crystal; space group; method; result
SrPtAl3; I4mm; PET-OMAD-S (machine-learned potential); "volume of the unit cell 204.4 Å³; number of atoms in the cell 10"
cubic Mn6Ni16P7; Fm-3m; DFT-r2SCAN; volume of the unit cell (Z = 4) 1300 Å³
orthorhombic CoCuPt8; Cmmm; DFT-PBEsol; "volume of the unit cell 285.5 Å³; number of formula units Z 2; volume per atom 14.27 Å³"
monoclinic PtCu5; C2/m; PET-OMAD-S (machine-learned potential); volume of the unit cell (Z = 2) 144.6 Å³